{"formula": "fluorite-type LaH2", "sg": "Fm-3m", "xc": "rVV10", "magnetization M [μ_B/atom]": 0.00}
{"formula": "Co1 Ge2", "sg": "Cmce", "case": "+4.5% (100) biaxial strain", "xc": "DFT (PBEsol)", "cell volume per atom [Å^3/atom]": 14.8}
{"formula": "C1 Cr3", "sg": "Pnma", "xc": "r2SCAN meta-GGA", "average Bader volume of Cr [Å³]": 9.9, "average Bader volume of C [Å³]": 9.4}
{"formula": "HfGe", "sg": "Cmcm", "xc": "r2SCAN meta-GGA", "optical absorption per unit volume of a small spherical particle in water between 400 and 700 nm [μm²/μm³]": 14, "optical absorption per unit volume of a small spherical particle in water between 700 and 1350 nm [μm²/μm³]": 5.3}